Computed values

* monoclinic Nb2NiS4 (space group C2/m): DFT-r2SCAN energy above hull 88 meV/atom, cohesive energy 5.24 eV/atom, states at Fermi level 0.49 per eV per atom, unenhanced Sommerfeld coefficient 7.98 mJ/(mol K²), density 5.25 g/cm³
* monoclinic Bi5Sc6Te (space group C2/m): r²SCAN+rVV10 energy above hull 5 meV/atom, cohesive energy 4.32 eV/atom, states at Fermi level 0.26 per eV per atom, unenhanced Sommerfeld coefficient 7.3 mJ/(mol K²), density 7.53 g/cm³, formation energy with spin-orbit coupling -0.928 eV/atom
* tetragonal Au5GaSn (space group P4/mmm): DFT-r2SCAN energy above hull 91 meV/atom, cohesive energy 3.33 eV/atom, states at Fermi level 0.35 per eV per atom, unenhanced Sommerfeld coefficient 5.74 mJ/(mol K²), density 14.61 g/cm³, formation energy with spin-orbit coupling -0.005 eV/atom
* tetragonal La2MgNV (space group P4/mmm): DFT-r2SCAN energy above hull 48 meV/atom, cohesive energy 4.47 eV/atom, states at Fermi level 0.50 per eV per atom, unenhanced Sommerfeld coefficient 5.85 mJ/(mol K²), density 5.35 g/cm³
* Y6AuSb2 (space group P-62m): r²SCAN+rVV10 energy above hull 7 meV/atom, cohesive energy 4.83 eV/atom, states at Fermi level 0.60 per eV per atom, unenhanced Sommerfeld coefficient 12.69 mJ/(mol K²), density 6.48 g/cm³, formation energy with spin-orbit coupling -0.899 eV/atom
* Sc6MgSb2 (space group P-62m): DFT-r2SCAN energy above hull 102 meV/atom, cohesive energy 3.95 eV/atom, states at Fermi level 0.74 per eV per atom, unenhanced Sommerfeld coefficient 15.75 mJ/(mol K²), density 4.19 g/cm³, formation energy with spin-orbit coupling -0.506 eV/atom
* rhombohedral Mn3Na4S8Ti (space group R-3m): DFT-r2SCAN energy above hull 14 meV/atom, cohesive energy 3.91 eV/atom, states at Fermi level 0.24 per eV per atom, unenhanced Sommerfeld coefficient 9.0 mJ/(mol K²), density 3.13 g/cm³
* tetragonal F12NaTl4 (space group I4/mmm): DFT-r2SCAN energy above hull 73 meV/atom, cohesive energy 3.25 eV/atom, states at Fermi level 0.08 per eV per atom, unenhanced Sommerfeld coefficient 3.1 mJ/(mol K²), density 5.89 g/cm³, formation energy with spin-orbit coupling -2.038 eV/atom
* tetragonal Br7Cu2KRb2 (space group I4/mmm): r²SCAN+rVV10 energy above hull 20 meV/atom, cohesive energy 2.97 eV/atom, states at Fermi level 0.21 per eV per atom, unenhanced Sommerfeld coefficient 5.9 mJ/(mol K²), density 4.31 g/cm³
* orthorhombic BiSn3Ti12 (space group Pmmm): DFT-r2SCAN energy above hull 2 meV/atom, cohesive energy 4.57 eV/atom, states at Fermi level 0.78 per eV per atom, unenhanced Sommerfeld coefficient 29.3 mJ/(mol K²), density 6.42 g/cm³, formation energy with spin-orbit coupling -0.295 eV/atom
* orthorhombic Co5RhSc6 (space group Cmmm): DFT-r2SCAN energy above hull 4 meV/atom, cohesive energy 4.86 eV/atom, states at Fermi level 0.27 per eV per atom, unenhanced Sommerfeld coefficient 7.6 mJ/(mol K²), density 5.88 g/cm³
* cubic CoHfInIr (space group F-43m): DFT-r2SCAN energy above hull 0.0 meV/atom, cohesive energy 5.73 eV/atom, states at Fermi level 0.28 per eV per atom, unenhanced Sommerfeld coefficient 2.68 mJ/(mol K²), density 13.88 g/cm³, formation energy with spin-orbit coupling -0.574 eV/atom
* Li15MgCd4 (space group P4/mmm): DFT-r2SCAN energy above hull 15 meV/atom, cohesive energy 1.61 eV/atom, states at Fermi level 0.33 per eV per atom, unenhanced Sommerfeld coefficient 15.4 mJ/(mol K²), density 2.54 g/cm³
* orthorhombic Ga2IrLa5 (space group Pbam): DFT-r2SCAN energy above hull 0.0 meV/atom, cohesive energy 4.68 eV/atom, states at Fermi level 0.87 per eV per atom, unenhanced Sommerfeld coefficient 16.32 mJ/(mol K²), density 7.16 g/cm³, formation energy with spin-orbit coupling -0.619 eV/atom
* cubic DyNaO8Pd6 (space group Pm-3): DFT-r2SCAN energy above hull 0.0 meV/atom, states at Fermi level 0.14 per eV per atom, unenhanced Sommerfeld coefficient 5.3 mJ/(mol K²), density 8.31 g/cm³
* tetragonal BNdPt3 (space group P4mm): DFT-r2SCAN (remark: 4f levels left out) energy above hull 0.0 meV/atom, states at Fermi level 0.12 per eV per atom, unenhanced Sommerfeld coefficient 1.40 mJ/(mol K²), density 14.98 g/cm³, formation energy with spin-orbit coupling -0.926 eV/atom